compound & space group & method & remark & result & observed \\
\hline
KPH2S2 & C2/c & r2SCAN & - & energy above the convex hull 0.0 meV/atom; E$_{coh}$ per atom 3.09 eV atom⁻¹; density ρ 1.70 g/cm^3 & - \\
RaZn$_{2}$Si$_{2}$O$_{7}$ & Cmcm & r2SCAN & - & energy above the convex hull 0.0 meV/atom; E$_{coh}$ per atom 5.46 eV atom⁻¹; density ρ 5.08 g/cm^3; formation energy E$_{f}$ calculated with spin–orbit coupling (SOC) -2.657 eV atom⁻¹ & - \\
sodium lithium bismuth oxide Na$_{3}$LiBi$_{2}$O$_{6}$ & C2/m & r2SCAN & - & energy above the convex hull 92 meV/atom; E$_{coh}$ per atom 3.66 eV atom⁻¹; density ρ 6.16 g/cm^3; formation energy E$_{f}$ calculated with spin–orbit coupling (SOC) -1.382 eV atom⁻¹ & - \\
lanthanum gallium fluoride LaGaF$_{6}$ & Fm-3m & r2SCAN & - & energy above the convex hull 82 meV/atom; E$_{coh}$ per atom 5.13 eV atom⁻¹; density ρ 3.57 g/cm^3 & - \\
K4HgP2 & R-3m & r²SCAN+rVV10 & - & energy above the convex hull 0.0 meV/atom; E$_{coh}$ per atom 2.13 eV atom⁻¹; density ρ 2.84 g/cm^3; formation energy E$_{f}$ calculated with spin–orbit coupling (SOC) -0.495 eV atom⁻¹ & - \\
thallium calcium oxide Tl$_{2}$CaO$_{2}$ & R-3m & r²SCAN+rVV10 & - & energy above the convex hull 0.0 meV/atom; E$_{coh}$ per atom 4.27 eV atom⁻¹; density ρ 8.45 g/cm^3; formation energy E$_{f}$ calculated with spin–orbit coupling (SOC) -1.696 eV atom⁻¹ & - \\
Na$_{2}$Mg(H$_{2}$P$_{2}$O$_{7}$)$_{2}$·4H$_{2}$O & P2$_{1}$/m & r²SCAN+rVV10 & - & energy above the convex hull 13 meV/atom; E$_{coh}$ per atom 4.47 eV atom⁻¹; density ρ 2.22 g/cm^3 & - \\
nesquehonite (MgCO$_{3}$·3H$_{2}$O) & - & r²SCAN+rVV10 & - & energy above the convex hull 12 meV/atom; E$_{coh}$ per atom 4.38 eV atom⁻¹; density ρ 1.92 g/cm^3 & density 1.83 g/cm³ (nesquehonite) \\
francium mercury fluoride FrHgF$_{3}$ & Pm-3m & r2SCAN & - & energy above the convex hull 0.0 meV/atom; density ρ 8.12 g/cm^3; formation energy E$_{f}$ calculated with spin–orbit coupling (SOC) -2.159 eV atom⁻¹ & - \\
calcium aluminum oxide Ca$_{4}$Al$_{6}$O$_{13}$ & I-43m & r2SCAN & - & energy above the convex hull 38 meV/atom; E$_{coh}$ per atom 6.19 eV atom⁻¹; density ρ 2.59 g/cm^3 & density 2.5 g/cm³ (sodalite type, single crystal, directly measured density) \\
CsNaBe2F6 & C2/c & r2SCAN & - & energy above the convex hull 35 meV/atom; E$_{coh}$ per atom 4.79 eV atom⁻¹; density ρ 3.40 g/cm^3 & - \\
C$_{10}$H$_{11}$F$_{3}$O$_{2}$S & P2$_{1}$ & r²SCAN+rVV10 & - & energy above the convex hull 233 meV/atom; E$_{coh}$ per atom 4.68 eV atom⁻¹; density ρ 1.62 g/cm^3 & - \\
strontium arsenide Sr$_{3}$As$_{14}$ & P2$_{1}$/c & r²SCAN+rVV10 & - & energy above the convex hull 24 meV/atom; E$_{coh}$ per atom 3.37 eV atom⁻¹; density ρ 4.92 g/cm^3 & - \\
Na$_{3}$BaSr$_{2}$Sb$_{2}$As & Amm2 & r²SCAN+rVV10 & - & energy above the convex hull 16 meV/atom; E$_{coh}$ per atom 3.06 eV atom⁻¹; density ρ 4.15 g/cm^3; formation energy E$_{f}$ calculated with spin–orbit coupling (SOC) -1.042 eV atom⁻¹ & - \\
Na$_{2}$Pa$_{2}$O$_{5}$Cl$_{2}$ & I4/mmm & r2SCAN & - & energy above the convex hull 115 meV/atom; E$_{coh}$ per atom 5.98 eV atom⁻¹; density ρ 5.07 g/cm^3; formation energy E$_{f}$ calculated with spin–orbit coupling (SOC) -3.115 eV atom⁻¹ & - \\
NaTlS2 & R-3m & r2SCAN & - & energy above the convex hull 6 meV/atom; E$_{coh}$ per atom 2.95 eV atom⁻¹; density ρ 5.44 g/cm^3; formation energy E$_{f}$ calculated with spin–orbit coupling (SOC) -0.670 eV atom⁻¹ & - \\
Cs$_{4}$BrCl$_{3}$ & Cmmm & r²SCAN+rVV10 & - & energy above the convex hull 43 meV/atom; E$_{coh}$ per atom 3.29 eV atom⁻¹; density ρ 3.48 g/cm^3 & - \\
silver copper vanadium oxide AgCuVO$_{4}$ & Pnma & r²SCAN+U & - & energy above the convex hull 8 meV/atom; density ρ 5.68 g/cm^3 & - \\
Cs$_{2}$CrSe$_{2}$S & C2/c & r²SCAN+rVV10 & - & energy above the convex hull 74 meV/atom; E$_{coh}$ per atom 3.40 eV atom⁻¹; density ρ 4.33 g/cm^3 & - \\
neodymium selenide NdSe$_{2}$ & P2$_{1}$/c & r²SCAN+rVV10 & 4f levels left out & energy above the convex hull 0.0 meV/atom; density ρ 6.76 g/cm^3 & - \\
sodium copper palladium oxide Na$_{4}$CuPd$_{3}$O$_{8}$ & C2/m & r²SCAN+U & - & energy above the convex hull 24 meV/atom; density ρ 5.44 g/cm^3 & - \\
rubidium lanthanum cerium selenide Rb$_{4}$LaCe$_{3}$Se$_{8}$ & R-3m & r²SCAN+rVV10 & - & energy above the convex hull 0.0 meV/atom; E$_{coh}$ per atom 4.67 eV atom⁻¹; density ρ 4.81 g/cm^3 & - \\
Sb3PoBr7 & Cm & r²SCAN+rVV10 & - & energy above the convex hull 36 meV/atom; E$_{coh}$ per atom 2.48 eV atom⁻¹; density ρ 5.00 g/cm^3; formation energy E$_{f}$ calculated with spin–orbit coupling (SOC) -0.529 eV atom⁻¹ & - \\
francium indium chloride Fr$_{5}$InCl$_{6}$ & C2/m & r²SCAN+rVV10 & - & energy above the convex hull 80 meV/atom; density ρ 4.79 g/cm^3; formation energy E$_{f}$ calculated with spin–orbit coupling (SOC) -1.992 eV atom⁻¹ & - \\